Calculated properties

CaBi2O6 [P-31m] by r²SCAN -> modulus of elasticity in shear 43 GPa, Young modulus 112 GPa
scandium rhodium oxide Sc₃RhO₆ [R3, rhombohedral], (01-12) surface plane by r2SCAN+rVV10 -> surface formation energy 1.62 J m⁻²
Mg2ZnS3 [Cc], N on S's site, site 4a at 0.38 0.24 0.62 by HSE06 (remark: further charges may be stable) -> (+3/+1) thermodynamic transition level above the valence band edge 0.37 eV, (+3/+1) thermodynamic transition level below the conduction band edge 3.72 eV, (+1/0) thermodynamic transition level above the valence band edge 0.56 eV, (+1/0) thermodynamic transition level below the conduction band edge 3.54 eV, (0/-1) thermodynamic transition level above the valence band edge 0.96 eV, (0/-1) thermodynamic transition level below the conduction band edge 3.13 eV
NbV₂ intermetallic [Fd-3m, cubic], (210) surface plane by r2SCAN+rVV10 -> surface formation energy 3.10 J m⁻²